r2SCAN predicts that triclinic KCuUS₄ in P-1 has an energy above the hull (EAH) of 45 meV/atom, a cohesive energy of 4.39 eV atom⁻¹, a density ρ of 4.77 g/cm³ and a DFT+SOC formation energy of -1.253 eV atom⁻¹. r2SCAN+rVV10 gives monoclinic BaInSb in Cm an energy above the hull (EAH) of 61 meV/atom, a cohesive energy of 3.41 eV atom⁻¹, a density ρ of 5.94 g/cm³ and a DFT+SOC formation energy of -0.857 eV atom⁻¹. r2SCAN predicts that rhombohedral Bi₂MgTiO₆ (bismuth magnesium titanate) in R3 has an energy above the hull (EAH) of 14 meV/atom, a cohesive energy of 5.05 eV atom⁻¹, a density ρ of 7.72 g/cm³ and a DFT+SOC formation energy of -2.158 eV atom⁻¹. r2SCAN+rVV10 gives monoclinic C₈H₄N₈ in P2₁ an energy above the hull (EAH) of 402 meV/atom, a cohesive energy of 5.19 eV atom⁻¹ and a density ρ of 1.65 g/cm³. r2SCAN+rVV10 gives KAcTe2 in R-3m an energy above the hull (EAH) of 0.0 meV/atom, a cohesive energy of 4.20 eV atom⁻¹, a density ρ of 5.31 g/cm³ and a DFT+SOC formation energy of -1.753 eV atom⁻¹. r2SCAN+U predicts that rhombohedral MgFe₂PdO₆ in R3 has an energy above the hull (EAH) of 34 meV/atom and a density ρ of 5.45 g/cm³. r2SCAN+rVV10 gives monoclinic K₂TlGa₃I₆ in C2/m an energy above the hull (EAH) of 110 meV/atom, a cohesive energy of 2.64 eV atom⁻¹, a density ρ of 4.49 g/cm³ and a DFT+SOC formation energy of -0.776 eV atom⁻¹. r2SCAN+U gives CuNi2(PO4)2 in P-1 an energy above the hull (EAH) of 14 meV/atom and a density ρ of 4.33 g/cm³. r2SCAN+rVV10 gives orthorhombic C₅H₆ClN₃O in Pnma an energy above the hull (EAH) of 288 meV/atom, a cohesive energy of 4.64 eV atom⁻¹ and a density ρ of 1.61 g/cm³. r2SCAN gives trigonal CaPdUO₆ in P-31c an energy above the hull (EAH) of 79 meV/atom, a cohesive energy of 5.58 eV atom⁻¹, a density ρ of 6.41 g/cm³ and a DFT+SOC formation energy of -2.423 eV atom⁻¹. r2SCAN+U gives monoclinic Sr₃Cr₂O₈ in C2 an energy above the hull (EAH) of 0.0 meV/atom and a density ρ of 4.57 g/cm³. r2SCAN+rVV10 gives rhombohedral Ba₂AuO₂Br in R-3m an energy above the hull (EAH) of 10 meV/atom, a cohesive energy of 4.79 eV atom⁻¹, a density ρ of 6.08 g/cm³ and a DFT+SOC formation energy of -2.208 eV atom⁻¹.